DFT results

formula & symmetry & functional & volume [Å³/atom] \\
\hline
Cd1 Mg2 O3 & I4/mmm & r2SCAN & 10.9 \\